Q: What does r2SCAN with HSE06's shift give for non-crystalline germanium-tellurium-selenium (28 at.% Ge, 37 at.% Te and 35 at.% Se) (remark: a learned potential made the glass)?
A: The refractive index n at λ = 1550 nm is 3.315.